Simulation summary

Formula	Space group	Case	Theory	Remark	Electron band mass [mₑ]
C4 Hg1 Mg1 N4 S4	I4̄	-	GGA-PBEsol	-	2.05
Au1 C1 N1 O1	R3̄	-	rev-vdW-DF2	-	1.19
Mg1 O6 Sc2 Si1	R3̄	-	GGA-PBEsol	-	1.69
Cl4 Ga1 O1 Ta1	C2	isolated sheet, 3L	HSE06 hybrid DFT	-	0.72
C12H2AgBr2N4	P-1	-	r²SCAN+rVV10	-	2.00
dilithium peroxide	P6̄2m	-	r2SCAN meta-GGA	-	0.80
C2 Ge1 Si3	Cmc2₁	-	GLLB-SC	-	0.32
azurite (Cu₃(CO₃)₂(OH)₂)	-	-	r2SCAN meta-GGA	-	9.60
F2 O4 V3	P1	-	r²SCAN+U	-	2.70
As1 F7 Hg1	P2₁/c	-	r²SCAN+rVV10	-	0.61
Al4 Bi1 P3	I4̄2m	-	HSE06 hybrid DFT	-	0.25
KInP	C2/m	-	r²SCAN+rVV10	-	0.39
thallium vanadium fluoride Tl₃VF₆	R3̄m	-	r²SCAN+U	-	20.00
cadmium beryllium selenide CdBe₂Se₃	Cc	-	GGA-PBEsol	-	0.19
potassium silver cobalt chloride KAgCoCl₅	C2/c	-	r²SCAN+U+rVV10	-	1.60
Al2GeTe	I-42d	-	r2SCAN meta-GGA	doubtful	0.33
strontium zinc sulfide Sr₂ZnS₃	Pnma	-	r2SCAN meta-GGA	-	0.48
calcium cadmium selenide Ca₃CdSe₄	P4/mmm	-	r²SCAN+rVV10	-	0.25
Ba5SSe4	Immm	-	HSE06 hybrid DFT	doubtful	0.42
sodium indium zirconium fluoride NaInZrF₆	P312	-	r2SCAN meta-GGA	-	0.93
CsLa2AgS4	Cmcm	-	r²SCAN+rVV10	-	0.91
Ga4 S1 Se3	Cm	under +0.75% shear between [010] and [100]	rev-vdW-DF2	-	0.12
Ba1 C4 Ni3 O12	R32	-	r²SCAN+U	-	5.50
calcium titanium oxide CaTi₂O₅	Cmcm	-	r2SCAN meta-GGA	-	2.60
C8 Hf3 Si5	P3m1	-	r2SCAN meta-GGA	-	0.47
EuAl2Br8	P2/c	-	r²SCAN+rVV10	-	0.47
Ca1 Cl6 Ge1 Na2	R3	-	r²SCAN+rVV10	-	2.50
Rb₄P₂S₆·6H₂O	P2₁/c	-	r2SCAN meta-GGA	-	1.50
rubidium lithium scandium chloride RbLi₂ScCl₆	R3̄	-	r²SCAN+rVV10	-	9.20
Ge1 S2 Se2 Sn1	P2₁/m	-	EV93	doubtful	0.45
magnesium zinc nickel oxide Mg₂ZnNiO₄	P2/m	-	r²SCAN+U	-	0.33
O5 Si1 V1 Zn1	P1̄	-	r²SCAN+U	-	2.80